First-principles data

Task: estimate the r²SCAN result for ReB3 (P-6m2).
Answer: mass density 10.81 g/cm³, formation energy with respect to competing phases 29 meV/atom, cohesive energy 6.78 eV per atom and electronic density of states at the Fermi level N(E_F) 0.15 per eV per atom

Task: estimate the PBEsol result for stannite CdCu₂SiTe₄ (+0.5% equibiaxial strain in (001)).
Answer: calculated minimum direct band gap 0.344 eV